* Fr2KScBr6 (Fm-3m): r2SCAN+rVV10 EFG tensor eigenvalue Vzz for Fr 0.00 ×10²¹ V/m², EFG tensor eigenvalue Vzz for K 0.00 ×10²¹ V/m², EFG tensor eigenvalue Vzz for Sc 0.00 ×10²¹ V/m², EFG tensor eigenvalue Vzz for Br 10.5 ×10²¹ V/m², ηQ(Br) 0.00, magnitude of e²qQ/h at the Br site 78.5 MHz
* La5Rh2Sn (I4/mcm): DFT (r2SCAN) EFG tensor eigenvalue Vzz for Rh -2.80 ×10²¹ V/m², ηQ(Rh) 0.84, EFG tensor eigenvalue Vzz for Sn -3.41 ×10²¹ V/m², ηQ(Sn) 0.00
* RhAuBi4 (C2/c): r2SCAN+rVV10 EFG tensor eigenvalue Vzz for Rh -2.43 ×10²¹ V/m²
* TiTa2Se4S2 (P3m1): r2SCAN+rVV10 EFG tensor eigenvalue Vzz for Ti -4.91 ×10²¹ V/m², ηQ(Ti) 0.00, magnitude of e²qQ/h at the Ti site 29.3 MHz, highest ν_NQR(Ti) 6.28 MHz
* MgSiAsP (I2_12_12_1): DFT (r2SCAN) EFG tensor eigenvalue Vzz for Mg 1.25 ×10²¹ V/m², ηQ(Mg) 0.29, magnitude of e²qQ/h at the Mg site 6.01 MHz, highest ν_NQR(Mg) 1.77 MHz, EFG tensor eigenvalue Vzz for Si -0.34 ×10²¹ V/m², ηQ(Si) 0.49
* Ba2Cu2PaS5 (C2/m): DFT (r2SCAN) EFG tensor eigenvalue Vzz for Ba -5.32 ×10²¹ V/m², ηQ(Ba) 0.69, magnitude of e²qQ/h at the Ba site 30.4 MHz, highest ν_NQR(Ba) 16.3 MHz, EFG tensor eigenvalue Vzz for Cu 2.39 ×10²¹ V/m², ηQ(Cu) 0.37
* Pd4Cu7Ag (P-1): DFT (r2SCAN) EFG tensor eigenvalue Vzz for Ag -4.10 ×10²¹ V/m², ηQ(Ag) 0.75
* Y5As4P (I4/m): DFT (r2SCAN) EFG tensor eigenvalue Vzz for As 0.40 ×10²¹ V/m², ηQ(As) 0.17, magnitude of e²qQ/h at the As site 3.02 MHz, highest ν_NQR(As) 1.52 MHz, EFG tensor eigenvalue Vzz for P 0.36 ×10²¹ V/m², ηQ(P) 0.00
* Ca4CuGa3 (Pmm2): DFT (r2SCAN) EFG tensor eigenvalue Vzz for Cu -4.66 ×10²¹ V/m², ηQ(Cu) 0.80, magnitude of e²qQ/h at the Cu site 24.8 MHz, highest ν_NQR(Cu) 13.7 MHz
* Ti6PdGe (Pm-3): DFT (r2SCAN) EFG tensor eigenvalue Vzz for Ti -3.58 ×10²¹ V/m², ηQ(Ti) 0.69, magnitude of e²qQ/h at the Ti site 21.4 MHz, highest ν_NQR(Ti) 4.35 MHz, EFG tensor eigenvalue Vzz for Pd 0.00 ×10²¹ V/m², EFG tensor eigenvalue Vzz for Ge 0.00 ×10²¹ V/m²
* BaCaMg2Ni (P4/mmm): DFT (r2SCAN) EFG tensor eigenvalue Vzz for Ca -3.48 ×10²¹ V/m², ηQ(Ca) 0.00, magnitude of e²qQ/h at the Ca site 3.43 MHz, highest ν_NQR(Ca) 0.735 MHz
* LaRu2Al3 (Cmcm): DFT (r2SCAN) EFG tensor eigenvalue Vzz for La -13.0 ×10²¹ V/m², ηQ(La) 0.53, magnitude of e²qQ/h at the La site 64.5 MHz, highest ν_NQR(La) 13.4 MHz, EFG tensor eigenvalue Vzz for Ru -13.3 ×10²¹ V/m², ηQ(Ru) 0.11
* Li3Fe2RhO6 (C2/m): r2SCAN+U EFG tensor eigenvalue Vzz for Fe -0.192 ×10²¹ V/m², ηQ(Fe) 0.76, EFG tensor eigenvalue Vzz for Rh -2.55 ×10²¹ V/m², ηQ(Rh) 0.05
* Mg4NiPd2 (R-3m): DFT (r2SCAN) EFG tensor eigenvalue Vzz for Pd 1.51 ×10²¹ V/m², ηQ(Pd) 0.00, magnitude of e²qQ/h at the Pd site 24.1 MHz, highest ν_NQR(Pd) 7.23 MHz
* K2Cu(CO3)(PO4) (P-1): DFT (r2SCAN) EFG tensor eigenvalue Vzz for P -4.42 ×10²¹ V/m², ηQ(P) 0.71
* SrRhZn (P4/nmm): DFT (r2SCAN) EFG tensor eigenvalue Vzz for Zn 5.08 ×10²¹ V/m², ηQ(Zn) 0.00, magnitude of e²qQ/h at the Zn site 15.0 MHz, highest ν_NQR(Zn) 4.49 MHz
* Ba6AsTe2Br3 (C2/m): r2SCAN+rVV10 EFG tensor eigenvalue Vzz for As 2.20 ×10²¹ V/m², ηQ(As) 0.09, magnitude of e²qQ/h at the As site 16.6 MHz, highest ν_NQR(As) 8.29 MHz, EFG tensor eigenvalue Vzz for Te 3.81 ×10²¹ V/m², ηQ(Te) 0.00
* C24H26Br2Si2 (P-1): r2SCAN+rVV10 EFG tensor eigenvalue Vzz for Si 3.36 ×10²¹ V/m², ηQ(Si) 0.20, EFG tensor eigenvalue Vzz for Br 73.5 ×10²¹ V/m², ηQ(Br) 0.13, magnitude of e²qQ/h at the Br site 549 MHz, highest ν_NQR(Br) 275 MHz
* Sr4LaFe4CrO15 (Cm): r2SCAN+U EFG tensor eigenvalue Vzz for La -2.40 ×10²¹ V/m², ηQ(La) 0.31, magnitude of e²qQ/h at the La site 12.0 MHz, highest ν_NQR(La) 2.54 MHz, EFG tensor eigenvalue Vzz for Cr 14.6 ×10²¹ V/m², ηQ(Cr) 0.03
* Zr4PN2S (P-6m2): DFT (r2SCAN) EFG tensor eigenvalue Vzz for P -0.39 ×10²¹ V/m², ηQ(P) 0.00, EFG tensor eigenvalue Vzz for N 0.01 ×10²¹ V/m², EFG tensor eigenvalue Vzz for S 3.20 ×10²¹ V/m², ηQ(S) 0.00, magnitude of e²qQ/h at the S site 5.38 MHz
* NiRhF6 (R-3): r2SCAN+U EFG tensor eigenvalue Vzz for Ni 0.061 ×10²¹ V/m², ηQ(Ni) 0.00, magnitude of e²qQ/h at the Ni site 0.240 MHz, highest ν_NQR(Ni) 0.120 MHz, EFG tensor eigenvalue Vzz for Rh 22.9 ×10²¹ V/m², ηQ(Rh) 0.00
* henmilite (Ca2Cu[B(OH)4]2(OH)4) (P-1): r2SCAN+U EFG tensor eigenvalue Vzz for Ca -0.94 ×10²¹ V/m², ηQ(Ca) 0.89, magnitude of e²qQ/h at the Ca site 0.928 MHz, highest ν_NQR(Ca) 0.182 MHz, EFG tensor eigenvalue Vzz for Cu -7.02 ×10²¹ V/m², ηQ(Cu) 0.12
* Ag3GeP7 (P2_1/m): DFT (r2SCAN) EFG tensor eigenvalue Vzz for Ge -6.60 ×10²¹ V/m², ηQ(Ge) 0.72, magnitude of e²qQ/h at the Ge site 31.3 MHz, highest ν_NQR(Ge) 4.98 MHz
* CaMgPd2Ge2 (P-3m1): DFT (r2SCAN) EFG tensor eigenvalue Vzz for Ca -0.69 ×10²¹ V/m², ηQ(Ca) 0.00, magnitude of e²qQ/h at the Ca site 0.684 MHz, highest ν_NQR(Ca) 0.147 MHz, EFG tensor eigenvalue Vzz for Mg 1.13 ×10²¹ V/m², ηQ(Mg) 0.00